Task: estimate the DFT-PBE result for L12 MgAg3 ((001) biaxial strain, ε∥ = -2.4%, ε⊥ = 0) (remark: doubtful).
Answer: energy relative to the unstrained structure 12.50 meV per atom

Task: estimate the DFT-PBE result for rhombohedral Na2TaNbO6 in R3, no. 146 (under uniaxial strain of +1.5% in the [0001] direction, other dimensions fixed).
Answer: energy relative to the unstrained structure 1.646 meV per atom and uniaxial stress (tension positive) 2.813 GPa

Q: What does WC give for α-quartz SiO2 in P3221 (+2% biaxial strain in the (0001) plane)?
A: The energy relative to the unstrained structure is 2.181 meV per atom and the mean biaxial stress (tension positive) is 1.377 GPa.

Q: What does DFT-PBEsol give for wurtzite GeC in P63mc (+2% biaxial strain in the (0001) plane, other dimensions held)?
A: The energy relative to the unstrained structure is 13.52 meV per atom and the mean biaxial stress (tension positive) is 9.352 GPa.

Task: estimate the DFT-r2SCAN result for antifluorite sodium selenide in Fm-3m, no. 225 (ε_biax = -0.5% in the (111) plane).
Answer: energy relative to the unstrained structure -0.085 meV per atom and mean biaxial stress (tension positive) -0.092 GPa

Q: What does MEAM (force field) give for cubic carbon (C) in Fd-3m, no. 227 (under uniaxial strain of +1.6% in the [001] direction)?
A: The energy relative to the unstrained structure is 1.787 meV per atom and the uniaxial stress (tension positive) is 6.423 GPa.

Task: estimate the optB88-vdW result for tetragonal GaAlN2 in P4/mmm, no. 123 (under uniaxial strain of -3% in the [001] direction, other dimensions fixed).
Answer: energy relative to the unstrained structure 10.32 meV per atom and uniaxial stress (tension positive) -12.73 GPa

Task: estimate the SevenNet-0 (machine-learned potential) result for CaC2-type barium peroxide (ε_biax = +1.2% in the (001) plane).
Answer: energy relative to the unstrained structure 2.366 meV per atom and mean biaxial stress (tension positive) 1.762 GPa

Q: What does DFT-PBEsol give for hcp lithium in P6_3/mmc, no. 194 (under uniaxial strain of +1.5% in the [0001] direction) (remark: doubtful: the k-mesh, or the interpolation on it, may be too coarse)?
A: The energy relative to the unstrained structure is 0.291 meV per atom and the uniaxial stress (tension positive) is 0.536 GPa.

Task: estimate the Stillinger-Weber (force field) result for sphalerite (zinc sulfide) (under uniaxial strain of -0.5% in the [111] direction).
Answer: energy relative to the unstrained structure 0.103 meV per atom and uniaxial stress (tension positive) -0.269 GPa

Task: estimate the MEAM (force field) result for rock-salt TiC in Fm-3m (+2.4% biaxial strain in the (001) plane).
Answer: energy relative to the unstrained structure 21.12 meV per atom and mean biaxial stress (tension positive) 12.42 GPa

Q: What does PET-MAD-S 1.6 (machine-learned potential) give for α-aluminum (under uniaxial strain of +1% in the [110] direction)?
A: The energy relative to the unstrained structure is 0.363 meV per atom and the uniaxial stress (tension positive) is 0.809 GPa.

Task: estimate the DFT-PBE result for monoclinic YGaAlN3 in Cm, no. 8 (under uniaxial strain of +3% in the [100] direction, other dimensions fixed).
Answer: energy relative to the unstrained structure 8.474 meV per atom and uniaxial stress (tension positive) 6.986 GPa

Task: estimate the DFT-PBE result for delafossite AgInO2 in R-3m (+1% biaxial strain in the (0001) plane).
Answer: energy relative to the unstrained structure 1.468 meV per atom and mean biaxial stress (tension positive) 1.734 GPa

Task: estimate the PET-MAD-S 1.6 (machine-learned potential) result for zinc-blende ZnSe in F-43m (+2% biaxial strain in the (110) plane).
Answer: energy relative to the unstrained structure 6.785 meV per atom and mean biaxial stress (tension positive) 2.316 GPa

Task: estimate the rigid-ion Morse (force field) result for orthorhombic perovskite scandium aluminate (ε_biax = -1.5% in the (010) plane).
Answer: energy relative to the unstrained structure 5.867 meV per atom and mean biaxial stress (tension positive) -6.721 GPa